Compound; Symmetry; Theory; Result
Cs2CuPdI5; P4/mmm; r²SCAN; "cell volume V 357.0 Å³; number of formula units Z 1"
La2YNbO7; Ama2; SevenNet-0 (machine-learned potential); cell volume V (44 atoms) 643.5 Å³